{"compound": "LaNiC₂ (lanthanum nickel dicarbide)", "space_group": "#38", "method": "r2SCAN meta-GGA", "bulk modulus B0 [GPa]": 141}
{"compound": "BaSrSi₄", "space_group": "#71", "method": "DFT (PBEsol)", "bulk modulus B0 [GPa]": 54}
{"compound": "BaCaRu₂Si₂", "space_group": "#99", "method": "r2SCAN meta-GGA", "bulk modulus B0 [GPa]": 37}
{"compound": "Ba₄GeBr₃", "space_group": "#13", "method": "r2SCAN+rVV10", "bulk modulus B0 [GPa]": 26}
{"compound": "PtAuAl", "space_group": "Cmmm", "system": "1 + 1 superlattice", "method": "r2SCAN meta-GGA", "bulk modulus B0 [GPa]": 162}
{"compound": "La₅Te₅S₂", "space_group": "#12", "method": "r2SCAN+rVV10", "bulk modulus B0 [GPa]": 55}
{"compound": "V₆FeNi", "space_group": "#200", "method": "r2SCAN meta-GGA", "bulk modulus B0 [GPa]": 199}
{"compound": "Hf₅CuSn₃", "space_group": "#193", "method": "DFT (PBEsol)", "bulk modulus B0 [GPa]": 129}
{"compound": "CaPbCdF₆", "space_group": "#156", "method": "r2SCAN+rVV10", "bulk modulus B0 [GPa]": 94}
{"compound": "ScSiS3", "space_group": "P-31m", "method": "r2SCAN meta-GGA", "bulk modulus B0 [GPa]": 24}
{"compound": "TiCoAl5", "space_group": "P4/mmm", "method": "HSE06 hybrid DFT", "bulk modulus B0 [GPa]": 125}
{"compound": "Sr₂ZnSb₂", "space_group": "#72", "method": "r2SCAN+rVV10", "bulk modulus B0 [GPa]": 42}
{"compound": "C₂₄H₂₆Cl₂CoN₄O₁₆", "space_group": "#2", "method": "r2SCAN+rVV10", "bulk modulus B0 [GPa]": 16}
{"compound": "FeCoPd₂As₂", "space_group": "#115", "method": "DFT (PBEsol)", "bulk modulus B0 [GPa]": 186}
{"compound": "BaNiIn₆", "space_group": "#123", "method": "r2SCAN meta-GGA", "bulk modulus B0 [GPa]": 53}
{"compound": "SrCa₇Mn₅Ti₃O₂₃", "space_group": "#1", "method": "r2SCAN+U", "bulk modulus B0 [GPa]": 168}
{"compound": "Sm₃WO₆(BO₃)", "space_group": "#173", "method": "r2SCAN meta-GGA", "bulk modulus B0 [GPa]": 139}
{"compound": "LaZn₂", "space_group": "#74", "method": "r2SCAN meta-GGA", "bulk modulus B0 [GPa]": 51}
{"compound": "LiLa3GeS7", "space_group": "P63", "method": "r2SCAN meta-GGA", "bulk modulus B0 [GPa]": 64}
{"compound": "SmPdPb", "space_group": "#189", "method": "r2SCAN meta-GGA", "bulk modulus B0 [GPa]": 90}
{"compound": "SnGe2O6", "space_group": "P-31m", "method": "DFT (PBEsol)", "bulk modulus B0 [GPa]": 212}
{"compound": "SrRuVO₆", "space_group": "#143", "method": "r2SCAN meta-GGA", "bulk modulus B0 [GPa]": 102}
{"compound": "Tl₄CrI₆", "space_group": "#66", "method": "r2SCAN+U+rVV10", "bulk modulus B0 [GPa]": 18}
{"compound": "Zn2MnS3", "space_group": "Cc", "method": "r2SCAN meta-GGA", "bulk modulus B0 [GPa]": 72}
{"compound": "ullmannite-type IrSbSe", "space_group": "#198", "method": "r2SCAN meta-GGA", "bulk modulus B0 [GPa]": 142}
{"compound": "Mg₂Cd₃SeTe₄", "space_group": "#160", "method": "PET-MAD-S 1.6 (machine-learned potential)", "bulk modulus B0 [GPa]": 38}
{"compound": "NiPuF₆", "space_group": "#148", "method": "r2SCAN+U", "bulk modulus B0 [GPa]": 22}
{"compound": "Ca5(PO4)3Cl", "space_group": "P63/m", "measured": "Ca5(PO4)3Cl (chlorapatite): bulk modulus = 93 GPa", "method": "r2SCAN meta-GGA", "bulk modulus B0 [GPa]": 79}
{"compound": "Nb₃S₄", "space_group": "#12", "method": "r2SCAN meta-GGA", "bulk modulus B0 [GPa]": 110}
{"compound": "Cs₂KHS₂O₈", "space_group": "#12", "method": "DFT (PBEsol)", "bulk modulus B0 [GPa]": 19}
{"compound": "LaZn2Al", "space_group": "Cmcm", "method": "r2SCAN meta-GGA", "bulk modulus B0 [GPa]": 70}
{"compound": "CuNi₁₆IrO₁₈", "space_group": "#149", "method": "r2SCAN+U", "bulk modulus B0 [GPa]": 209}